DFT results

[PBE] ordered Sb₀.₅PAs₀.₅Ga [Imm2]: conventional cell volume (12 atoms) = 285.8 Å³
[PBE+U] MgNi₃Mn₄O₁₂ [Im3̄]: conventional cell volume = 386.4 Å³, number of atoms in the cell = 40
[r2SCAN+rVV10] Sc₆SnBi₂Te₃ [C2/m]: conventional cell volume (Z = 2) = 619.7 Å³
[PBEsol] CaAg₂SiSe₄ [I222]: conventional cell volume = 373.3 Å³, number of formula units Z = 2
[r2SCAN] TiAu₄ [I4/m]: conventional cell volume (Z = 2) = 170.1 Å³
[r2SCAN+D3] (SF₃)(BF₄) [P6₃mc]: conventional cell volume = 283.5 Å³, number of atoms in the cell = 18
[HSE06+D3] MnSb₂Se₅ [P2₁/m]: conventional cell volume (Z = 2) = 400.2 Å³
[PBEsol] Re6PbGeC2 [P4/mmm]: conventional cell volume (10 atoms) = 138.8 Å³
[PET-OMat-S (machine-learned potential)] L12 LaSn₃: conventional cell volume (4 atoms) = 111.8 Å³
[r2SCAN] Y₂IrCu₂ [C2/c]: conventional cell volume = 383.2 Å³, number of atoms in the cell = 20, volume per atom = 19.16 Å³
[HSE06] Li₅CuSe₃ [Imm2]: conventional cell volume (Z = 2) = 311.2 Å³
[PBE] TiN: conventional cell volume = 76.56 Å³, number of formula units Z = 4